When N on Se's site in SiSe2 (P21/c) (site 4e at 0.49 0.19 0.73) is calculated with r2SCAN+rVV10 with HSE06 band edges (remark: further charges may be stable), the unpaired-spin count for q = 0 is 1 and the unpaired-spin count for q = -1 is 0.00.
We ran r2SCAN on Ba3SrIrO6 (R-3c) and found that its zz component of the Ba electric-field-gradient tensor in its principal axis system is -15.4 ×10²¹ V/m², its Ba-site field-gradient asymmetry parameter is 0.54, its unsigned quadrupole coupling constant (QCC) of Ba is 87.7 MHz, its highest Ba NQR frequency is 45.9 MHz, its zz component of the Sr electric-field-gradient tensor in its principal axis system is -18.1 ×10²¹ V/m² and its Sr-site field-gradient asymmetry parameter is 0.03.
We ran r2SCAN on Sc3Co2 (P-3m1) and found that its bare conduction-electron plasma energy Ep is 2.56 eV, its energy of the lowest-lying plasmon is 12.71 eV, its solar absorptance of an opaque sample is 46 %, its T_lum (film thickness 10 nm) is 23 % and its avg. Im ε_inter for λ from 800 to 2500 nm is 35.
We ran r2SCAN on La2Ir3PdSn4 (P-4m2) and found that its hyperbolic bandwidth is 0.00 eV and its avg. Im ε_inter for λ from 800 to 2500 nm is 38.
When Sc2AuZn2 (I4mm) is calculated with r2SCAN, the position of the reflectivity dip is 440 nm and the reflectance at the dip minimum is 53 %.
We ran MS-B86bl on a sulfur-on-bromine substitution (SBr) in AcHBrI (R3m) (1 out of 7) (remark: doubtful: it includes the strain energy of another functional's geometry) and found that its substitutional energy is 2.6 eV.
We ran r2SCAN with HSE06 band edges on an iron-on-vanadium substitution (Fe_V) in dreyerite (BiVO4) (remark: further charges may be stable) and found that its free-to-bound emission linewidth at 300 K (electron capture in charge state +1) is 0.61 eV.
When SnSbTe4 (C2/m) is calculated with r2SCAN+rVV10, the mean net atomic charge of Sn from Bader analysis is 0.72 e, the mean net atomic charge of Sb from Bader analysis is 0.51 e and the mean net atomic charge of Te from Bader analysis is -0.31 e.
When TiPd2In2 (Pmmn) is calculated with r2SCAN, the electronic DOS at the Fermi energy is 0.47 per eV per atom.
When HfGeAs (P4/nmm) is calculated with r2SCAN, the Hf 5d electron count per atom (filled states) is 3.1, the Ge 4s electron count per atom (filled states) is 1.3, the Ge 4s-band center vs. EF (occupied states) is -8.71 eV, the Ge 4p electron count per atom (filled states) is 2.8, the As 4s electron count per atom (filled states) is 1.6 and the As 4s-band center vs. EF (occupied states) is -10.72 eV.
When a neutral As-on-Ga antisite (site 1 of 5) in Ga5AlAs2Sb4 (Pmm2) (24-atom cell) is calculated with WC, the net μ_spin per cell is 0.000 μB and the maximum atom-resolved spin moment is 0.000 μB.
We ran r2SCAN+rVV10 on La3ZrO (Pm-3m) and found that its mean net atomic charge of La from Bader analysis is 0.74 e, its mean net atomic charge of Zr from Bader analysis is -0.76 e and its mean net atomic charge of O from Bader analysis is -1.45 e.
When TiNiRu5 (P4/mmm) is calculated with PET-OMat-S (machine-learned potential), the Hill-averaged shear modulus GH is 50.53 GPa, the E_VRH is 140.8 GPa, the C11 is 273.4 GPa, the C12 is 217.8 GPa, the C13 is 198.1 GPa and the C33 is 230.4 GPa.
We ran r2SCAN+U on Mn2GaCr3O8 (R-3m) and found that its ΔE_hull is 1 meV/atom and its calculated density is 5.10 g/cm^3.
We ran r2SCAN+rVV10 on the Sr4PtBO3N(001) surface (P4/nmm) and found that its work function φ is 1.2 eV.
We ran diffusion Monte Carlo on cohesion (with LDA's fixed nodes) on PbSiO4 (I-4) and found that its E_coh (DMC) is 5.00 eV per atom.